Simulation summary

GaAlBi (space group P-1) by DFT (r2SCAN) → ħω_p (intraband, unscreened) 6.38 eV, lowest bare plasma energy over all polarisations 4.90 eV, lowest plasmon energy ħω_pl 13.72 eV, −Re(ε)/Im(ε) at a wavelength of 633 nm 0.68, solar energy absorption of an opaque layer 25 %, visible transmittance T$_{vis}$ at a film thickness of 10 nm 12 %
SrCaSn2 (space group P4/mmm) by DFT (r2SCAN) → ħω_p (intraband, unscreened) 5.53 eV, lowest bare plasma energy over all polarisations 2.72 eV, lowest plasmon energy ħω_pl 11.80 eV, −Re(ε)/Im(ε) at a wavelength of 633 nm 0.76, solar energy absorption of an opaque layer 38 %
monoclinic SrRh$_{2}$Sb$_{2}$ (space group No. 12) by DFT (r2SCAN) → ħω_p (intraband, unscreened) 3.75 eV, lowest bare plasma energy over all polarisations 3.21 eV, lowest plasmon energy ħω_pl 12.96 eV, solar energy absorption of an opaque layer 51 %, visible transmittance T$_{vis}$ at a film thickness of 10 nm 32 %, width of the hyperbolic frequency range 0.00 eV
rhombohedral Zr$_{2}$SbS (space group No. 160) by DFT (r2SCAN) → ħω_p (intraband, unscreened) 4.56 eV, lowest plasmon energy ħω_pl 18.97 eV, solar energy absorption of an opaque layer 45 %, visible transmittance T$_{vis}$ at a film thickness of 10 nm 20 %, width of the hyperbolic frequency range 0.00 eV, average interband ε₂ between 800 and 2500 nm 23
orthorhombic Ag$_{3}$ZnGa$_{2}$ (space group No. 59) by DFT (r2SCAN) → ħω_p (intraband, unscreened) 7.00 eV, lowest bare plasma energy over all polarisations 6.66 eV, lowest plasmon energy ħω_pl 10.45 eV, −Re(ε)/Im(ε) at a wavelength of 633 nm 1.1, solar energy absorption of an opaque layer 21 %, visible transmittance T$_{vis}$ at a film thickness of 10 nm 19 %
rhombohedral Pt$_{2}$AgAu (space group No. 166) by DFT (r2SCAN) → ħω_p (intraband, unscreened) 6.95 eV, lowest bare plasma energy over all polarisations 5.55 eV, lowest plasmon energy ħω_pl 23.98 eV, −Re(ε)/Im(ε) at a wavelength of 633 nm 0.56, solar energy absorption of an opaque layer 30 %, visible transmittance T$_{vis}$ at a film thickness of 10 nm 26 %
CaZn2In2 (space group I4/mmm) by DFT (r2SCAN) → ħω_p (intraband, unscreened) 6.39 eV, lowest bare plasma energy over all polarisations 6.00 eV, lowest plasmon energy ħω_pl 11.64 eV, −Re(ε)/Im(ε) at a wavelength of 633 nm 0.16, solar energy absorption of an opaque layer 36 %, visible transmittance T$_{vis}$ at a film thickness of 10 nm 20 %
cubic ordered Hf$_{0.25}$Zr$_{0.75}$P (space group No. 221) by DFT (r2SCAN) → ħω_p (intraband, unscreened) 6.69 eV, lowest plasmon energy ħω_pl 19.05 eV, −Re(ε)/Im(ε) at a wavelength of 633 nm 0.12, solar energy absorption of an opaque layer 39 %, visible transmittance T$_{vis}$ at a film thickness of 10 nm 45 %, average interband ε₂ between 800 and 2500 nm 14
tetragonal La$_{2}$ScIr$_{4}$Ga$_{3}$ (space group No. 115) by DFT (r2SCAN) → ħω_p (intraband, unscreened) 3.17 eV, lowest bare plasma energy over all polarisations 2.97 eV, lowest plasmon energy ħω_pl 13.94 eV, solar energy absorption of an opaque layer 47 %, visible transmittance T$_{vis}$ at a film thickness of 10 nm 24 %, width of the hyperbolic frequency range 0.00 eV
tetragonal Sc$_{4}$Pd$_{4}$Pt$_{5}$ (space group No. 87) by DFT (r2SCAN) → ħω_p (intraband, unscreened) 3.35 eV, lowest bare plasma energy over all polarisations 3.29 eV, lowest plasmon energy ħω_pl 10.98 eV, solar energy absorption of an opaque layer 44 %, visible transmittance T$_{vis}$ at a film thickness of 10 nm 23 %, width of the hyperbolic frequency range 0.00 eV
hexagonal Ni$_{2}$AsS$_{2}$ (space group No. 194) by r2SCAN+rVV10 → ħω_p (intraband, unscreened) 3.28 eV, lowest bare plasma energy over all polarisations 2.64 eV, lowest plasmon energy ħω_pl 4.92 eV, energy width of the transparent range above the plasmon 0.00 eV, solar energy absorption of an opaque layer 44 %, visible transmittance T$_{vis}$ at a film thickness of 10 nm 22 %
orthorhombic La$_{2}$AgGa$_{3}$ (space group No. 69) by DFT (r2SCAN) → ħω_p (intraband, unscreened) 2.83 eV, lowest bare plasma energy over all polarisations 2.57 eV, lowest plasmon energy ħω_pl 12.76 eV, solar energy absorption of an opaque layer 48 %, visible transmittance T$_{vis}$ at a film thickness of 10 nm 30 %, width of the hyperbolic frequency range 0.00 eV
orthorhombic TmRuB$_{2}$ (space group No. 62) by DFT (r2SCAN) → ħω_p (intraband, unscreened) 2.26 eV, lowest bare plasma energy over all polarisations 2.17 eV, solar energy absorption of an opaque layer 50 %, visible transmittance T$_{vis}$ at a film thickness of 10 nm 23 %, average interband ε₂ between 800 and 2500 nm 23
hexagonal Nb$_{4}$InGeC$_{2}$ (space group No. 187) by DFT (r2SCAN) → ħω_p (intraband, unscreened) 3.84 eV, lowest bare plasma energy over all polarisations 2.54 eV, lowest plasmon energy ħω_pl 18.27 eV, solar energy absorption of an opaque layer 45 %, visible transmittance T$_{vis}$ at a film thickness of 10 nm 24 %, width of the hyperbolic frequency range 0.00 eV
ScMgZr2 (space group Pmm2) by DFT (r2SCAN) → ħω_p (intraband, unscreened) 2.74 eV, lowest bare plasma energy over all polarisations 1.92 eV, lowest plasmon energy ħω_pl 14.27 eV, −Re(ε)/Im(ε) at a wavelength of 633 nm 0.33, solar energy absorption of an opaque layer 38 %, visible transmittance T$_{vis}$ at a film thickness of 10 nm 24 %
C11b HfPd$_{2}$ by DFT (r2SCAN) → ħω_p (intraband, unscreened) 4.82 eV, lowest bare plasma energy over all polarisations 4.03 eV, lowest plasmon energy ħω_pl 11.04 eV, solar energy absorption of an opaque layer 51 %, visible transmittance T$_{vis}$ at a film thickness of 10 nm 41 %, width of the hyperbolic frequency range 0.00 eV
trigonal ZnPt$_{2}$O$_{6}$ (space group No. 162) by DFT (r2SCAN) → ħω_p (intraband, unscreened) 1.59 eV, lowest bare plasma energy over all polarisations 1.36 eV, lowest plasmon energy ħω_pl 1.19 eV, energy width of the transparent range above the plasmon 0.00 eV, solar energy absorption of an opaque layer 73 %, visible transmittance T$_{vis}$ at a film thickness of 10 nm 74 %
monoclinic TiRhSi (space group No. 11) by DFT (r2SCAN) → ħω_p (intraband, unscreened) 2.69 eV, lowest bare plasma energy over all polarisations 1.41 eV, lowest plasmon energy ħω_pl 20.37 eV, solar energy absorption of an opaque layer 43 %, visible transmittance T$_{vis}$ at a film thickness of 10 nm 18 %, width of the hyperbolic frequency range 0.00 eV
tetragonal Hf$_{2}$MnAl (space group No. 123) by DFT (r2SCAN) → ħω_p (intraband, unscreened) 2.66 eV, lowest plasmon energy ħω_pl 16.54 eV, solar energy absorption of an opaque layer 46 %, visible transmittance T$_{vis}$ at a film thickness of 10 nm 14 %, width of the hyperbolic frequency range 0.00 eV, average interband ε₂ between 800 and 2500 nm 19
hexagonal Sc$_{3}$Rh$_{3}$Ge$_{2}$Si (space group No. 189) by DFT (r2SCAN) → ħω_p (intraband, unscreened) 4.22 eV, lowest bare plasma energy over all polarisations 1.57 eV, lowest plasmon energy ħω_pl 7.66 eV, solar energy absorption of an opaque layer 44 %, visible transmittance T$_{vis}$ at a film thickness of 10 nm 32 %, width of the hyperbolic frequency range 0.62 eV
MgZrRhIr (space group F-43m) by DFT (r2SCAN) → ħω_p (intraband, unscreened) 2.73 eV, lowest plasmon energy ħω_pl 13.94 eV, −Re(ε)/Im(ε) at a wavelength of 633 nm 0.25, solar energy absorption of an opaque layer 40 %, visible transmittance T$_{vis}$ at a film thickness of 10 nm 34 %, average interband ε₂ between 800 and 2500 nm 58
monoclinic ordered Ta$_{2.5}$Nb$_{2.5}$W (space group No. 12) by DFT (r2SCAN) → ħω_p (intraband, unscreened) 5.53 eV, lowest bare plasma energy over all polarisations 5.08 eV, lowest plasmon energy ħω_pl 22.50 eV, −Re(ε)/Im(ε) at a wavelength of 633 nm 0.05, solar energy absorption of an opaque layer 33 %, visible transmittance T$_{vis}$ at a film thickness of 10 nm 25 %
La3Pd2Al7 (space group R-3m) by DFT (r2SCAN) → ħω_p (intraband, unscreened) 3.94 eV, lowest bare plasma energy over all polarisations 3.57 eV, lowest plasmon energy ħω_pl 13.36 eV, −Re(ε)/Im(ε) at a wavelength of 633 nm 0.03, solar energy absorption of an opaque layer 39 %, visible transmittance T$_{vis}$ at a film thickness of 10 nm 18 %
orthorhombic LaYNi$_{2}$Si$_{4}$ (space group No. 38) by DFT (r2SCAN) → ħω_p (intraband, unscreened) 4.43 eV, lowest bare plasma energy over all polarisations 3.46 eV, lowest plasmon energy ħω_pl 15.85 eV, solar energy absorption of an opaque layer 46 %, visible transmittance T$_{vis}$ at a film thickness of 10 nm 28 %, width of the hyperbolic frequency range 0.00 eV
tetragonal ZrTi$_{2}$CuN (space group No. 123) by DFT (r2SCAN) → ħω_p (intraband, unscreened) 2.99 eV, lowest bare plasma energy over all polarisations 2.90 eV, lowest plasmon energy ħω_pl 14.25 eV, solar energy absorption of an opaque layer 47 %, visible transmittance T$_{vis}$ at a film thickness of 10 nm 25 %, width of the hyperbolic frequency range 0.00 eV
Ca2Pt8P (space group Amm2) by DFT (r2SCAN) → ħω_p (intraband, unscreened) 3.75 eV, lowest bare plasma energy over all polarisations 2.68 eV, −Re(ε)/Im(ε) at a wavelength of 633 nm 0.33, solar energy absorption of an opaque layer 36 %, visible transmittance T$_{vis}$ at a film thickness of 10 nm 22 %, width of the hyperbolic frequency range 0.00 eV
tetragonal Hf$_{2}$MoB$_{2}$ (space group No. 127) by DFT (r2SCAN) → ħω_p (intraband, unscreened) 4.87 eV, lowest bare plasma energy over all polarisations 4.09 eV, lowest plasmon energy ħω_pl 21.72 eV, −Re(ε)/Im(ε) at a wavelength of 633 nm 0.06, solar energy absorption of an opaque layer 44 %, visible transmittance T$_{vis}$ at a film thickness of 10 nm 36 %
monoclinic SnBi$_{2}$Se (space group No. 11) by r2SCAN+rVV10 → ħω_p (intraband, unscreened) 4.71 eV, lowest bare plasma energy over all polarisations 1.03 eV, lowest plasmon energy ħω_pl 14.85 eV, −Re(ε)/Im(ε) at a wavelength of 633 nm 0.02, solar energy absorption of an opaque layer 38 %, visible transmittance T$_{vis}$ at a film thickness of 10 nm 31 %
BaIn6Ga2 (space group P4/mmm) by DFT (r2SCAN) → ħω_p (intraband, unscreened) 5.53 eV, lowest bare plasma energy over all polarisations 4.38 eV, lowest plasmon energy ħω_pl 11.17 eV, −Re(ε)/Im(ε) at a wavelength of 633 nm 0.82, solar energy absorption of an opaque layer 22 %, visible transmittance T$_{vis}$ at a film thickness of 10 nm 14 %
tetragonal Mg$_{4}$IrAg$_{3}$ (space group No. 123) by DFT (r2SCAN) → ħω_p (intraband, unscreened) 6.25 eV, lowest bare plasma energy over all polarisations 5.41 eV, lowest plasmon energy ħω_pl 8.19 eV, −Re(ε)/Im(ε) at a wavelength of 633 nm 0.95, solar energy absorption of an opaque layer 24 %, visible transmittance T$_{vis}$ at a film thickness of 10 nm 27 %
tetragonal YbAu$_{2}$Si$_{2}$ (space group No. 139) by DFT (r2SCAN) → ħω_p (intraband, unscreened) 4.73 eV, lowest bare plasma energy over all polarisations 4.61 eV, lowest plasmon energy ħω_pl 15.31 eV, solar energy absorption of an opaque layer 44 %, visible transmittance T$_{vis}$ at a film thickness of 10 nm 31 %, width of the hyperbolic frequency range 0.00 eV
orthorhombic YMg$_{3}$Au$_{2}$ (space group No. 26) by DFT (r2SCAN) → ħω_p (intraband, unscreened) 4.19 eV, lowest bare plasma energy over all polarisations 3.46 eV, lowest plasmon energy ħω_pl 10.72 eV, −Re(ε)/Im(ε) at a wavelength of 633 nm 0.65, solar energy absorption of an opaque layer 29 %, visible transmittance T$_{vis}$ at a film thickness of 10 nm 25 %